{"formula": "intermetallic Ti₃V₃Ir₂", "sg": "No. 155", "xc": "r2SCAN", "bulk modulus B_0 [GPa]": 195}
{"formula": "VGa", "sg": "P4/mmm", "xc": "r2SCAN", "bulk modulus B_0 [GPa]": 134}